Computed values

compound	method	remark	vibrational entropy S_vib at 300 K [k_B per atom]	ZPE [meV/atom]
amorphous Ge31Sb11Te58	r2SCAN+rVV10	a learned potential made the glass	5.70	19.3